Simulation summary

Task: estimate the PET-MAD-S 1.6 (machine-learned potential) result for CSi3 (#8).
Answer: unit cell volume (16 atoms) 229.4 Å³ and volume per atom 14.34 Å³

Task: estimate the r2SCAN meta-GGA result for Ba2RuCdO6 (#12).
Answer: unit cell volume 286.5 Å³ and number of formula units Z 2

Task: estimate the r2SCAN meta-GGA result for Cu5Si2 (#185).
Answer: unit cell volume 507.8 Å³, number of atoms in the cell 42 and volume per atom 12.09 Å³

Q: What does r²SCAN+D3(BJ) give for Mo2Re2SSe7 (#8)?
A: The unit cell volume is 481.8 Å³ and the number of formula units Z is 2.

Task: estimate the DFT (PBEsol) result for CsRb2TeF (P4/mmm).
Answer: unit cell volume (Z = 1) 173.9 Å³

Q: What does PET-OMAD-S (machine-learned potential) give for Pb6SSe3Te2 (#156)?
A: The unit cell volume (Z = 1) is 354.5 Å³.

Task: estimate the DFT (PBEsol) result for AgCuCdSiTe4 (#82).
Answer: unit cell volume 461.0 Å³ and number of atoms in the cell 16

Task: estimate the HISS result for CdCrSi4O10 (#130).
Answer: unit cell volume (Z = 4) 811.6 Å³

Task: estimate the HSE06+D3(BJ) result for C18H10O4 (#2) (remark: doubtful: the cell isn't fully relaxed).
Answer: unit cell volume 318.9 Å³ and number of atoms in the cell 32

Q: What does DFT (PBEsol) give for AgSn (#65)?
A: The unit cell volume (12 atoms) is 277.9 Å³.

Q: What does PET-OMat-S (machine-learned potential) give for RuCu3Ga5 (I-4m2)?
A: The unit cell volume is 289.9 Å³, the number of formula units Z is 2 and the volume per atom is 16.10 Å³.

Q: What does OFR2 give for TiAuAl (#216)?
A: The unit cell volume is 220.1 Å³, the number of atoms in the cell is 12 and the volume per atom is 18.34 Å³.